Calculated properties

r²SCAN predicts that LiIrNiGa (F-43m, cubic) has a cell volume V (Z = 4) of 194.2 Å³.
PBEsol predicts that PbBe3TeSSe2 (Cm) has a cell volume V (Z = 2) of 337.4 Å³.
SevenNet-0 (machine-learned potential) predicts that Zr4RuRh (P4/mmm, tetragonal) has a cell volume V (Z = 1) of 117.9 Å³ and a volume per atom of 19.65 Å³.
OFR2 predicts that CuLuSe2 (P3m1, trigonal) has a cell volume V of 101.6 Å³ and a number of formula units Z of 1.
r²SCAN+U predicts that Cu2WO4 (I41/a, tetragonal) has a cell volume V of 538.4 Å³ and a number of atoms in the cell of 28.
r²SCAN+U+rVV10 predicts that Fe2O(NO3)4 (C2/c, monoclinic) has a cell volume V of 950.8 Å³ and a number of formula units Z of 4.
HSE06 gives Si53As (F-43m, cubic) a cell volume V (Z = 4) of 4346 Å³.
MACE-MPA-0 (machine-learned potential) gives Au4Zn (R-3m, rhombohedral) a cell volume V (hexagonal axes) of 262.8 Å³, a number of formula units Z of 3 and a volume per atom of 17.52 Å³.
r²SCAN predicts that Ca2CuP2 (C2/m, monoclinic) has a cell volume V (Z = 4) of 403.2 Å³.
r²SCAN+rVV10 gives PbCdTeO6 (P-31c) a cell volume V (Z = 2) of 237.8 Å³ and a volume per atom of 13.21 Å³.
PBEsol gives K2CuSbCl6 (Fm-3m, cubic) a cell volume V (Z = 4) of 1042 Å³.
r²SCAN predicts that BiSbOS2 (Cmc21, orthorhombic) has a cell volume V of 446.4 Å³ and a number of atoms in the cell of 20.
r²SCAN predicts that CoPtGe2 (P21/m, monoclinic) has a cell volume V (8 atoms) of 116.7 Å³.
MACE-MPA-0 (machine-learned potential) predicts that NaBa2SbO (P4/mmm) has a cell volume V (Z = 1) of 146.6 Å³.
r²SCAN gives LuNi3 (Pm-3m, cubic) a cell volume V (Z = 1) of 53.40 Å³.
r²SCAN predicts that La2PtSn2 (C2/m, monoclinic) has a cell volume V of 550.3 Å³ and a number of formula units Z of 4.
PBEsol+D3 predicts that NaSnN (P63mc, hexagonal) has a cell volume V of 100.7 Å³, a number of formula units Z of 2 and a volume per atom of 16.79 Å³.
r²SCANh gives YCu3O3 (Im-3) a cell volume V of 735.8 Å³ and a number of atoms in the cell of 56.
PBEsol gives ScGaO3 (Cm, monoclinic) a cell volume V (20 atoms) of 222.9 Å³.
HSE06 gives K2PbBi2 (Ibam, orthorhombic) a cell volume V (20 atoms) of 890.3 Å³.
WC gives Ti3VO8 (C2/m, monoclinic) a cell volume V (24 atoms) of 244.4 Å³.
r²SCAN+rVV10 gives C28H18N4O8Zn2 (P-1, triclinic) a cell volume V of 604.8 Å³ and a number of formula units Z of 1.
MACE-MPA-0 (machine-learned potential) gives Ti8MoWNi6 (I4/mmm, tetragonal) a cell volume V (32 atoms) of 454.0 Å³.
r²SCAN+D3(BJ)-ATM gives CdHg5Se2Te4 (C2) a cell volume V of 789.7 Å³ and a number of atoms in the cell of 24.